First-principles data

crystal; space group; functional; result
Ta4W5; P-3m1; DFT-PBEsol; "unit cell volume 147.6 Å³; number of formula units Z 1"
MoPAs; C2/m; DFT (LDA); unit cell volume (Z = 4) 181.8 Å³